Computed values

Compound; Symmetry; Theory; Remark; Result
CaBiAsO6; P312, no. 149; SevenNet-0 (machine-learned potential); -; unit cell volume (Z = 1) 123.3 Å³
SrCaLa2Cu; P4/mmm, no. 123; r2SCAN+SOC; -; unit cell volume (Z = 1) 195.0 Å³
TiTa2; I4/mmm, no. 139; DFT (r2SCAN); -; "unit cell volume (6 atoms) 106.4 Å³; volume per atom 17.74 Å³"
Fe (elemental iron); Fm-3m, no. 225; SCAN; doubtful; unit cell volume (4 atoms) 39.55 Å³